{"formula": "La₄As₂PS", "sg": "P2/m, monoclinic", "xc": "r²SCAN+rVV10", "imaginary part of the interband dielectric function at 3 eV": 6.8, "imaginary part of the interband dielectric function at 5 eV": 7.5}